Calculated properties

crystal	space group	method	NN Rh–O separation [Å]	NN Rb–O separation [Å]
Rb3Rh2O6	R-3	DFT-r2SCAN	1.98	2.76